DFT results

## Sb2P3O12 (R-3)
DFT (r2SCAN) results
⟨V_Bader⟩(Sb): 10.3 Å³
⟨V_Bader⟩(P): 2.8 Å³
⟨V_Bader⟩(O): 16.1 Å³

## MgTiRh2 (Fm-3m)
DFT (r2SCAN) results
⟨V_Bader⟩(Mg): 4.9 Å³
⟨V_Bader⟩(Ti): 9.5 Å³
⟨V_Bader⟩(Rh): 21.8 Å³

## intermetallic TaFeCo (Imma)
DFT (r2SCAN) results
⟨V_Bader⟩(Ta): 14.8 Å³
⟨V_Bader⟩(Fe): 11.9 Å³
⟨V_Bader⟩(Co): 12.6 Å³

## NbRb2I4Cl2 (C2/m)
r²SCAN+rVV10 results
⟨V_Bader⟩(Rb): 29.3 Å³
⟨V_Bader⟩(Nb): 14.2 Å³
⟨V_Bader⟩(I): 46.8 Å³
⟨V_Bader⟩(Cl): 31.3 Å³

## CsCaTiCl6 (cesium calcium titanium chloride) (C2)
r²SCAN+U+rVV10 results
⟨V_Bader⟩(Cs): 38.9 Å³
⟨V_Bader⟩(Ca): 13.1 Å³
⟨V_Bader⟩(Ti): 9.6 Å³
⟨V_Bader⟩(Cl): 33.8 Å³

## C15H21NO2 (P-1)
r²SCAN+rVV10 results
⟨V_Bader⟩(C): 9.0 Å³
⟨V_Bader⟩(H): 6.3 Å³
⟨V_Bader⟩(O): 15.6 Å³
⟨V_Bader⟩(N): 11.5 Å³

## Sr5Ga2P6 (strontium gallium phosphide) (Pbam)
r²SCAN+rVV10 results
⟨V_Bader⟩(Sr): 18.9 Å³
⟨V_Bader⟩(Ga): 16.9 Å³
⟨V_Bader⟩(P): 32.6 Å³

## intermetallic ScNb3Ru4 (Pmmm)
DFT (r2SCAN) results
⟨V_Bader⟩(Sc): 9.6 Å³
⟨V_Bader⟩(Nb): 13.4 Å³
⟨V_Bader⟩(Ru): 19.3 Å³

## C18H16N2O (P-1)
r²SCAN+rVV10 results
⟨V_Bader⟩(C): 9.8 Å³
⟨V_Bader⟩(H): 6.2 Å³
⟨V_Bader⟩(O): 16.6 Å³
⟨V_Bader⟩(N): 15.9 Å³

## Mg5Au2Ga (Pbam)
DFT (r2SCAN) results
⟨V_Bader⟩(Mg): 6.6 Å³
⟨V_Bader⟩(Au): 39.8 Å³
⟨V_Bader⟩(Ga): 35.6 Å³

## BaI3 (barium iodide) (P-1)
r²SCAN+rVV10 results
⟨V_Bader⟩(Ba): 29.2 Å³
⟨V_Bader⟩(I): 50.3 Å³

## intermetallic Sc3Mg (Immm)
DFT (r2SCAN) results
⟨V_Bader⟩(Sc): 19.8 Å³
⟨V_Bader⟩(Mg): 30.0 Å³

## intermetallic Nb14VSn (P4/mmm)
DFT (r2SCAN) results
⟨V_Bader⟩(Nb): 18.0 Å³
⟨V_Bader⟩(V): 13.9 Å³
⟨V_Bader⟩(Sn): 23.1 Å³

## intermetallic NiRh6Ga (C2/m)
DFT (r2SCAN) results
⟨V_Bader⟩(Ni): 10.4 Å³
⟨V_Bader⟩(Rh): 14.4 Å³
⟨V_Bader⟩(Ga): 10.7 Å³

## Mo3WSe4S4 (P3m1)
r²SCAN+rVV10 results
⟨V_Bader⟩(W): 13.1 Å³
⟨V_Bader⟩(Mo): 13.2 Å³
⟨V_Bader⟩(Se): 23.3 Å³
⟨V_Bader⟩(S): 21.5 Å³

## CeAg2Cl8 (cerium silver chloride) (C2/c)
r²SCAN+rVV10 results
⟨V_Bader⟩(Ag): 19.0 Å³
⟨V_Bader⟩(Ce): 17.8 Å³
⟨V_Bader⟩(Cl): 29.5 Å³

## BaMnSnF6 (P3)
r²SCAN+U results
⟨V_Bader⟩(Ba): 23.0 Å³
⟨V_Bader⟩(Mn): 10.9 Å³
⟨V_Bader⟩(Sn): 20.3 Å³
⟨V_Bader⟩(F): 14.3 Å³

## intermetallic Mo2Co3Rh3 (Pm)
DFT (r2SCAN) results
⟨V_Bader⟩(Mo): 12.9 Å³
⟨V_Bader⟩(Co): 11.0 Å³
⟨V_Bader⟩(Rh): 15.0 Å³

## NdVO3 (neodymium vanadium oxide) (P-1)
r²SCAN+U results
⟨V_Bader⟩(Nd): 15.8 Å³
⟨V_Bader⟩(V): 7.6 Å³
⟨V_Bader⟩(O): 12.0 Å³

## Ca2SrAsN (P4/mmm)
DFT (r2SCAN) results
⟨V_Bader⟩(Sr): 18.8 Å³
⟨V_Bader⟩(Ca): 14.7 Å³
⟨V_Bader⟩(As): 47.3 Å³
⟨V_Bader⟩(N): 19.4 Å³

## Sr4PtI4 (strontium platinum iodide) (C2/m)
r²SCAN+rVV10 results
⟨V_Bader⟩(Sr): 21.0 Å³
⟨V_Bader⟩(Pt): 48.6 Å³
⟨V_Bader⟩(I): 53.4 Å³

## AuPS2 (Cm)
r²SCAN+rVV10 results
⟨V_Bader⟩(Au): 21.8 Å³
⟨V_Bader⟩(P): 12.4 Å³
⟨V_Bader⟩(S): 26.2 Å³

## intermetallic V2Zn2Ga (Cmcm)
DFT (r2SCAN) results
⟨V_Bader⟩(V): 12.3 Å³
⟨V_Bader⟩(Zn): 14.7 Å³
⟨V_Bader⟩(Ga): 16.7 Å³

## Sr2CaNbO6 (strontium calcium niobium oxide) (C2/m)
DFT (r2SCAN) results
⟨V_Bader⟩(Sr): 17.2 Å³
⟨V_Bader⟩(Ca): 11.1 Å³
⟨V_Bader⟩(Nb): 8.7 Å³
⟨V_Bader⟩(O): 15.0 Å³